Computed values

| crystal | symmetry | theory | result |
|---|---|---|---|
| Pd4Ag | R-3m | r2SCAN meta-GGA | energy above hull 14 meV/atom; cohesive energy 3.87 eV/atom; states at Fermi level 1.16 per eV per atom; unenhanced Sommerfeld coefficient 13.70 mJ/(mol K²); density 11.54 g/cm³ |
| BaPt2ZnIn | I-4m2 | r2SCAN meta-GGA | energy above hull 58 meV/atom; cohesive energy 4.19 eV/atom; states at Fermi level 0.46 per eV per atom; unenhanced Sommerfeld coefficient 5.40 mJ/(mol K²); density 10.38 g/cm³; formation energy with spin-orbit coupling -0.699 eV/atom |
| L21 Cu2TiIn | - | r2SCAN meta-GGA | energy above hull 3 meV/atom; cohesive energy 3.87 eV/atom; states at Fermi level 0.45 per eV per atom; unenhanced Sommerfeld coefficient 4.24 mJ/(mol K²); density 8.08 g/cm³ |
| tetragonal TaRh3Zn2 | #123 | r2SCAN meta-GGA | energy above hull 77 meV/atom; cohesive energy 5.10 eV/atom; states at Fermi level 0.29 per eV per atom; unenhanced Sommerfeld coefficient 4.08 mJ/(mol K²); density 11.99 g/cm³; formation energy with spin-orbit coupling -0.567 eV/atom |